First-principles data

Formula	Space group	Theory	Result
LiMgGa₂	P4₂/mnm, no. 136	r2SCAN	unit cell volume 290.4 Å³; number of atoms in the cell 16; volume per atom 18.15 Å³
Ge₃TeSe₂	P3m1, no. 156	r²SCAN+rVV10	unit-cell volume 145.4 Å³; number of formula units Z 1; volume per atom 24.24 Å³